Computed values

[r²SCAN] Hf₃ZrC₄ [Pm3̄m]: conventional cell volume = 101.1 Å³, number of formula units Z = 1
[GGA-PBEsol] Ti₃AlN [Pm3̄m]: volume of the unit cell = 68.50 Å³, number of atoms in the cell = 5
[r²SCAN] KGeP [R3m]: unit-cell volume (hexagonal axes, Z = 3) = 226.7 Å³
[r2SCAN+U] Fe₂₃O₂₅ [P1̄]: cell volume V = 496.3 Å³, number of formula units Z = 1, volume per atom = 10.34 Å³
[r²SCAN] SrAgZn₂In [Imm2]: unit cell volume (10 atoms) = 226.8 Å³
[PBE+D3(BJ)] LiYNCl [R3m]: cell volume (hexagonal axes, Z = 3) = 190.6 Å³
[SevenNet-l3i5 (machine-learned potential)] MgPb₃S₄ [R3̄m]: volume of the conventional unit cell (hexagonal axes, 24 atoms) = 593.4 Å³
[PBE+D3(BJ)] Ga₂TeSe [R3m]: conventional cell volume (hexagonal axes) = 649.3 Å³, number of formula units Z = 6